r2SCAN run on Y2Ni4Al5 (Fmmm, #69) finished: PDOS(E_F) of yttrium 4d orbitals per eV per atom of Y = 0.46, PDOS(E_F) of nickel 3d orbitals per eV per atom of Ni = 0.40, PDOS(E_F) of aluminum 3p orbitals per eV per atom of Al = 0.28
r2SCAN+rVV10 run on Ba4Pt (Cmce) finished: total spin moment (SOC included) = 0.19 μB per formula unit
HSE06 run on glassy Ti33.33O66.67, substitutional Cl on the O site (remark: this method missed its lab check; a learned potential made the glass; only 3 of 6 sites gave a value) finished: σ[ε_vert(-1→0) − E_VBM] over sites = 0.15 eV
r2SCAN run on Sr2BeO3 (Cmce, #64) finished: bulk modulus = 107 GPa
r2SCAN run on Hf5NbC6 (C2/m) finished: elastic stiffness constant C11 = 529 GPa, elastic stiffness constant C12 = 120 GPa, elastic stiffness constant C13 = 125 GPa, elastic stiffness constant C22 = 529 GPa, elastic stiffness constant C23 = 126 GPa, elastic stiffness constant C33 = 522 GPa
PBE0 run on sapphire (Al2O3), pair made of substitutional Si on the Al site and substitutional N on the O site finished: triple donor level (3+/2+) above E_v = 1.00 eV, double donor level (2+/+) above E_v = 1.19 eV, donor level (+/0) above E_v = 2.63 eV, transition level (0/2-) above E_v = 7.67 eV
r2SCAN+U and HSE06 run on Ca2V(PO4)(P2O7) (P2_1/c, #14) finished: highest polar LO phonon frequency = 1245 cm^-1
r2SCAN run on YMg2Al5 (I4/mmm) finished: bulk modulus = 69 GPa
r2SCAN run on La2Au4Zn3In (P-4m2, #115) finished: average Bader charge of La = 1.68 e, average Bader charge of Au = -1.10 e, average Bader charge of Zn = 0.24 e, average Bader charge of In = 0.32 e
HSE06 run on Ba3Ca3As4P2 (P-62m) finished: calculated bandgap energy = 0.92 eV
r2SCAN run on LiEu2Ge3 (Pnnm, #58) finished: elastic stiffness constant C11 = 101 GPa, elastic stiffness constant C12 = 22.6 GPa, elastic stiffness constant C13 = 28.4 GPa, elastic stiffness constant C22 = 96.6 GPa, elastic stiffness constant C23 = 19.0 GPa, elastic stiffness constant C33 = 93.6 GPa
r2SCAN run on Cu3GeSe2S2 (C2, #5) finished: bulk modulus = 79 GPa
r2SCAN run on Sr2Ca5Sn3N2 (Cmmm) finished: elastic stiffness constant C44 = 32.3 GPa, elastic stiffness constant C55 = 48.2 GPa, elastic stiffness constant C66 = 38.4 GPa
r2SCAN run on Ra3ZnNb2O9 (P-3m1, #164) finished: electron band mass = 1.30 mₑ
r2SCAN+rVV10 run on KLiTlBi (R3m, #160) finished: electron band mass = 0.27 mₑ
r2SCAN run on Sr2GaGe (P2_1/m, #11) finished: elastic stiffness constant C44 = 36.2 GPa, elastic stiffness constant C55 = 24.3 GPa, elastic stiffness constant C66 = 29.1 GPa, elastic stiffness constant C15 = 1.8 GPa, elastic stiffness constant C25 = 0.7 GPa, elastic stiffness constant C35 = 1.1 GPa
r2SCAN run on Au6Zn (R-3m) finished: wavelength at the reflectance minimum = 420 nm, dip reflectance = 36 %
r2SCAN run on TaNb3V (C2/m, #12) finished: (ρλ)_max (worst transport axis) = 12.2 ×10⁻¹⁶ Ω m²
PBEsol + SOC run on NiIr2 (Immm) finished: plasma frequency = 5.7 eV, rms electron speed at E_F = 0.40 ×10⁶ m/s, DOS at E_F summed over both spin channels = 1.02 per eV per atom, EPC constant λ = 0.34, electron–phonon transport coupling constant λ_tr = 0.35, energy below which phonons contribute 50% of the transport coupling constant λ_tr = 19 meV
r2SCAN+rVV10 run on AlPSe4 (I222, #23), calculated at 300 K finished: median phonon mean free path for heat conduction = 17 nm, median heat-carrier speed = 3.2 km s⁻¹, median τ_ph (heat carriers) = 5.2 ps
PBEsol0 run on C3H3IO2 (Cmce, #64), P = 1 GPa finished: calculated minimum direct band gap = 4.191 eV
r2SCAN run on V2RhAu (P4/mmm, #123) finished: zz component of the V electric-field-gradient tensor in its principal axis system = 1.97 ×10²¹ V/m², asymmetry parameter η of the V EFG tensor = 0.11, abs(C_Q) for V = 2.48 MHz, position of the highest-frequency peak in the vanadium NQR spectrum = 0.531 MHz, asymmetry parameter η of the Rh EFG tensor = 0.00
r2SCAN+rVV10 shifted to the HSE06 gap run on YO(NO3) (Pcca, #54) finished: zero-frequency electronic refractive index = 1.84, ion-clamped dielectric constant = 3.38, refractive index at 589 nm = 1.87, birefringence Δn at long wavelengths = 0.143, refractive-index anisotropy at 589 nm = 0.158, Abbe number (ν_d) = 38
PBEsol run on YVO4 (I41/amd), W substituting for Y, 1 in 6 (remark: doubtful) finished: total spin magnetic moment of the cell = 0.720 Bohr magnetons, largest atomic spin magnetic moment = 0.229 Bohr magnetons
r2SCAN+rVV10 run on La4N2Te2S (C2/m, #12), calculated at 600 K finished: lattice component of thermal conductivity (κ_l) = 1.8 W/m·K, isotopically pure κ_ph = 1.8 W/m·K, lattice thermal conductivity at a grain size of 100 nm = 1.5 W/m·K, lattice thermal diffusivity α_L = 1.2 mm²/s, C_V = 1.53 MJ/(m³ K), specific-heat-weighted anharmonic phonon linewidth in percent of frequency = 3.3
r2SCAN shifted to the HSE06 gap run on Yb3AgO6 (P-1, #2) finished: calculated absorption onset relative to the band gap = 0.00 eV, energy at which direct absorption first reaches 10 per micrometre = 2.70 eV, α_direct at λ = 589 nm = 0.00 per μm, ideal PCE at 0.5 μm absorber thickness (direct transitions only) = 18.7 %
HSE06 run on W2RuNi (I4/mmm, #139) finished: calculated bandgap energy = 0.00 eV
r2SCAN+rVV10 run on hexagonal Zr(10-10) on cubic RhSi(100), coincidence cell 2 finished: work of separation = 3.78 J/m², minimum distance across the interface d_min = 2.62 Å, contact potential difference (CPD) = -0.787 eV
r2SCAN run on Hf2Pd on a N-terminated diamond(110) substrate finished: specific interface energy γ_i = 3.64 J/m²
r2SCAN+U+rVV10 run on FePCl8 (Pbcm, #57) finished: zz component of the Fe electric-field-gradient tensor in its principal axis system = -1.15 ×10²¹ V/m², asymmetry parameter η of the Fe EFG tensor = 0.78, zz component of the P electric-field-gradient tensor in its principal axis system = 0.21 ×10²¹ V/m², asymmetry parameter η of the P EFG tensor = 0.26
HSE06 run on Ag3PO4 (P-43n), (100) surface, ending in half a plane of Ag over 2 O, from the bulk band edges finished: CBM depth below vacuum = 4.92 eV
r2SCAN+rVV10 run on Tl3MnNp2Te6 (C2/m, #12) finished: DOS at the Fermi level (SOC included) = 0.37 per eV per atom